Crystal; Space group; Theory; Result
Cs₂Ru(NO)(C₂O₄)Cl₃; P1̄; r2SCAN; "elastic constant (C24) 1.2 GPa; elastic constant (C25) 0.3 GPa; elastic constant (C26) 0.6 GPa; elastic constant (C34) 3.5 GPa; elastic constant (C35) 0.9 GPa; elastic constant (C36) 0.4 GPa"
AgAu₂Al₂; P1̄; r2SCAN; "elastic constant (C24) -1.1 GPa; elastic constant (C25) 8.5 GPa; elastic constant (C26) -3.9 GPa; elastic constant (C34) 9.9 GPa; elastic constant (C35) 14.2 GPa; elastic constant (C36) -4.1 GPa"
Y5Ge2Sb; I4/mcm; r2SCAN; "elastic constant (C11) 122 GPa; elastic constant (C12) 27.0 GPa; elastic constant (C13) 47.6 GPa; elastic constant (C33) 99.5 GPa; elastic constant (C44) 45.3 GPa; elastic constant (C66) 34.2 GPa"
CrP4; C2/m; r2SCAN; "elastic constant (C11) 287 GPa; elastic constant (C12) 38.9 GPa; elastic constant (C13) 58.4 GPa; elastic constant (C22) 134 GPa; elastic constant (C23) 69.0 GPa; elastic constant (C33) 205 GPa"